Calculated properties

With r²SCAN with spin–orbit coupling, we obtain for Sb$_2$Zn (P2$_1$/c, no. 14) (remark: The undoped crystal's own electrons and holes change the coefficient by 10 μV/K or more up to 10¹⁸ per cm³ at 600 K and up to 10¹⁹ at 900 K, and the second set's often at heavier doping and lower temperature too. Those values hang on the gap, and on giving electrons and holes the same relaxation time. r2SCAN usually makes a gap too narrow. HSE06 gives these bands a gap of 0.80 eV) a undoped conductivity over relaxation time (third, 300 K) of 2.3e-05 ×10¹⁸ per Ω m s, a undoped conductivity over relaxation time (third, 600 K) of 0.0090 ×10¹⁸ per Ω m s and a undoped conductivity over relaxation time (third, 900 K) of 0.085 ×10¹⁸ per Ω m s.

Calculations on AsFeTi (P$\bar{6}$2m, no. 189) with PBEsol+DMFT yield a largest lasting moment of a d shell in the paramagnet of 0.561 μB, a largest instantaneous moment of a d shell of 1.813 μB and a mass enhancement of the quasiparticles of 1.566.

Calculations on trirutile CoO$_6$Ta$_2$ with hybrid DFT (HSE06) yield a sizes of the largest moments within atomic spheres (Co) of 2.64 μB.

Calculations on hexagonal perovskite Ba$_5$O$_{15}$Ta$_4$ with r²SCAN+rVV10 yield a formation energy of -3.38 eV/atom.

With DFT (r2SCAN), we obtain for Sr3Mg4Ag4 (Immm) a bulk modulus of 38 GPa.

Calculations on Sc5ZrPd4 (P4/mmm) with DFT (r2SCAN) yield a mean Bader basin volume (Sc) of 11.7 Å³, a mean Bader basin volume (Zr) of 30.7 Å³ and a mean Bader basin volume (Pd) of 25.3 Å³.

With DFT (r2SCAN), we obtain for rhombohedral In$_2$Li$_3$O$_{12}$P$_3$ an electrons per atom (filled shells, O 2p) of 5.0 and a band centre from the valence band top (filled shells, O 2p) of -2.52 eV.

With r²SCAN+rVV10, we obtain for (C$_2$H$_5$N$_4$)(NO$_3$) (Cc, no. 9) an energy above hull of 498 meV/atom, a cohesive energy of 4.13 eV/atom and a density of 1.78 g/cm³.

Calculations on Cu$_2$Mo$_4$O$_{13}$ (P$\bar{1}$, no. 2) with DFT (r2SCAN) yield a volume of 13.9 Å³/atom.

With DFT (r2SCAN), we obtain for Sc4HfAl2 (R-3m) a plasma frequency of 1.96 eV, a rms Fermi velocity of 1.85 ×10⁵ m/s, a resistivity times mean free path of 25.9 ×10⁻¹⁶ Ω m², a lowest plasma frequency of 1.60 eV, a highest plasma frequency of 2.12 eV and a resistivity times mean free path along best axis of 21.6 ×10⁻¹⁶ Ω m².

Calculations on GaNaO$_6$Si$_2$ (C2/c, no. 15) with hybrid DFT (HSE06) yield a calculated band gap of 6.45 eV.

With r²SCAN+rVV10, we obtain for NiTeZn (R3m, no. 160) an absorption of a small sphere in water (400 to 700 nm) of 21 μm²/μm³ and an absorption of a small sphere in water (700 to 1350 nm) of 7.6 μm²/μm³.